First-principles data

When AuSnPSe₃ (P-1, no. 2) is calculated with r2SCAN+rVV10, the elastic constant (C11) is 61.6 GPa, the elastic constant (C12) is 4.3 GPa, the elastic constant (C13) is 10.1 GPa, the elastic constant (C22) is 44.8 GPa, the elastic constant (C23) is 9.0 GPa and the elastic constant (C33) is 34.8 GPa.

We ran DFT-r2SCAN on Ta₅WAs₂ (tantalum tungsten arsenide) (Immm, no. 71) and found that its elastic constant (C44) is 93.0 GPa, its elastic constant (C55) is 71.3 GPa and its elastic constant (C66) is 58.3 GPa.

When Y3NiAl3Si2 (P-62m) is calculated with DFT-r2SCAN, the elastic constant (C11) is 163 GPa, the elastic constant (C12) is 57.3 GPa, the elastic constant (C13) is 63.8 GPa, the elastic constant (C33) is 190 GPa and the elastic constant (C44) is 102 GPa.

We ran r2SCAN+rVV10 and r2SCAN on SnS (Cmc21) and found that its elastic constant (C11) is 81.7 GPa, its elastic constant (C12) is 16.9 GPa, its elastic constant (C13) is 33.6 GPa, its elastic constant (C22) is 52.3 GPa, its elastic constant (C23) is 10.1 GPa and its elastic constant (C33) is 37.6 GPa.

When Cu2CoSnSe4 (I-42m) is calculated with DFT-r2SCAN, the elastic constant (C11) is 87.3 GPa, the elastic constant (C12) is 56.0 GPa, the elastic constant (C13) is 53.0 GPa, the elastic constant (C33) is 86.0 GPa, the elastic constant (C44) is 36.3 GPa and the elastic constant (C66) is 39.7 GPa.

We ran r2SCAN+rVV10 on CuMnFeTe₃ (copper manganese iron telluride) (P2₁/m, no. 11) and found that its elastic constant (C44) is 16.5 GPa, its elastic constant (C55) is 18.3 GPa, its elastic constant (C66) is 12.7 GPa, its elastic constant (C15) is 4.6 GPa, its elastic constant (C25) is 3.4 GPa and its elastic constant (C35) is 13.1 GPa.

When NaPrP₂S₆ (P2₁/c, no. 14) is calculated with DFT-r2SCAN, the elastic constant (C44) is 23.7 GPa, the elastic constant (C55) is 12.8 GPa, the elastic constant (C66) is 15.5 GPa, the elastic constant (C15) is 5.2 GPa, the elastic constant (C25) is -3.5 GPa and the elastic constant (C35) is -7.0 GPa.

We ran DFT-r2SCAN on Ca13Nb3Si8O36 (P1) and found that its elastic constant (C45) is 0.8 GPa, its elastic constant (C46) is 2.6 GPa and its elastic constant (C56) is -0.2 GPa.

When La₂MgMnO₆ (lanthanum magnesium manganese oxide) (C2/m, no. 12) is calculated with r2SCAN+U, the elastic constant (C46) is -35.2 GPa.

When intermetallic ScMg₂Cu (Cmcm, no. 63) is calculated with DFT-r2SCAN, the elastic constant (C11) is 72.0 GPa, the elastic constant (C12) is 51.7 GPa, the elastic constant (C13) is 56.5 GPa, the elastic constant (C22) is 85.3 GPa, the elastic constant (C23) is 39.2 GPa and the elastic constant (C33) is 88.2 GPa.

We ran DFT-r2SCAN on Ba2MgWN4 (Pmmn) (remark: elastically unstable) and found that its elastic constant (C44) is -27.4 GPa, its elastic constant (C55) is 44.6 GPa and its elastic constant (C66) is 51.0 GPa.

We ran r2SCAN+rVV10 on AgZnInTe3 (Cm) and found that its elastic constant (C11) is 79.5 GPa, its elastic constant (C12) is 28.9 GPa, its elastic constant (C13) is 34.1 GPa, its elastic constant (C22) is 71.0 GPa, its elastic constant (C23) is 37.3 GPa and its elastic constant (C33) is 68.2 GPa.